PET-OMAD-S+D3(BJ) (machine-learned potential) predicts that bulk Janus 3R-MoSSe has a cell volume V (hexagonal axes) of 155.6 Å³ and a number of formula units Z of 3.
DFT (r2SCAN) predicts that orthorhombic TaNi2 (Fmmm, orthorhombic) has a cell volume V (Z = 4) of 155.1 Å³.
r²SCAN+rVV10 gives cubic Fr2LiGdAt6 (Fm-3m, cubic) a cell volume V (Z = 4) of 1843 Å³ and a volume per atom of 46.07 Å³.
hybrid DFT (HSE06) gives tetragonal ScAg2 (I4/mmm, tetragonal) a cell volume V (Z = 2) of 112.9 Å³.